Calculated properties

crystal & symmetry & theory & remark & result \\
\hline
Cr23C6-type Co23B6 & - & r2SCAN meta-GGA & - & molar heat capacity at constant volume at 50 K 90 J/(mol K); molar heat capacity at constant volume at 100 K 299 J/(mol K); molar heat capacity at constant volume at 200 K 525 J/(mol K); molar heat capacity at constant volume at 298 K 615 J/(mol K); molar heat capacity at constant volume at 600 K 693 J/(mol K); molar heat capacity at constant volume at 1000 K 710 J/(mol K) \\
NiGa with Au on 4 of 10 Ni sites and Sn on 2 of 10 Ga sites & - & r2SCAN meta-GGA & it fails the test of stability & relative volume of formation -9.73 %; formation energy -0.190 eV/atom; E(compound) − E(competing phases) 0.15 eV/atom \\
SrIrCoO6 & P312, trigonal & PBEsol+DMFT & - & linear specific heat coefficient γ 7.758 mJ/(mol K²) \\
Hf3ZnO & Cmcm & r2SCAN, harmonic, at constant volume & - & r²SCAN-calculated harmonic lattice heat capacity Cv at 298 K 114.5 J/(mol K) \\